Calculated properties

DFT (PBEsol) run on HfPd2Li in Fm-3m finished: lowest optical phonon frequency at Γ (imaginary shown as negative) = 123.8 cm^-1, mean coefficient of linear thermal expansion at T = 300 K = 9.549 ×10⁻⁶ K⁻¹, Grüneisen coefficient at a temperature of 300 K = 1.519, isobaric heat capacity C_p at T = 300 K = 95.04 J/(mol K), absolute entropy at 298.15 K = 150.44 J/(mol K)
DFT (PBEsol) run on SrCu2Se2 in I4/mmm finished: lowest optical phonon frequency at Γ (imaginary shown as negative) = 80.96 cm^-1, mean coefficient of linear thermal expansion at T = 300 K = 24.73 ×10⁻⁶ K⁻¹, basal-plane linear expansion coefficient α_⊥ at 300 K = 30.63 ×10⁻⁶ K⁻¹, α_c at 300 K = 12.92 ×10⁻⁶ K⁻¹, Grüneisen coefficient at a temperature of 300 K = 2.399, isobaric heat capacity C_p at T = 300 K = 127.60 J/(mol K)
PET-OMAD-S (machine-learned potential) run on TlBiS2 in R-3m finished: lowest optical phonon frequency at Γ (imaginary shown as negative) = 42.17 cm^-1, mean coefficient of linear thermal expansion at T = 300 K = 24.34 ×10⁻⁶ K⁻¹, Grüneisen coefficient at a temperature of 300 K = 2.031, isobaric heat capacity C_p at T = 300 K = 100.72 J/(mol K), absolute entropy at 298.15 K = 181.40 J/(mol K)
PET-OMAD-S (machine-learned potential) run on Heusler VFe2Al finished: lowest optical phonon frequency at Γ (imaginary shown as negative) = 243.3 cm^-1, mean coefficient of linear thermal expansion at T = 300 K = 7.876 ×10⁻⁶ K⁻¹, Grüneisen coefficient at a temperature of 300 K = 1.659, isobaric heat capacity C_p at T = 300 K = 86.64 J/(mol K), absolute entropy at 298.15 K = 83.08 J/(mol K)